| Formula | Space group | Functional | Heat capacity at constant pressure at 300 K by a learned potential [J/(mol K)] |
|---|---|---|---|
| Be2 F13 V3 | #166 | PET-OMat, quasi-harmonic to first order, at constant pressure (on a structure that the potential relaxed and DFT didn't) | 351 |
| Ni1 Si1 Y1 | #62 | a learned potential, quasi-harmonic to first order, at constant pressure, on a structure that the potential relaxed and DFT didn't | 70.2 |
| F1 O5 Sb1 W1 | #9 | PET-OMAD, quasi-harmonic to first order, at constant pressure (on a structure that the potential relaxed and DFT didn't) | 149.6 |
| Cd7 Lu1 Ni1 | #63 | a learned potential, quasi-harmonic to first order, at constant pressure, on a structure that the potential relaxed and DFT didn't | 229.5 |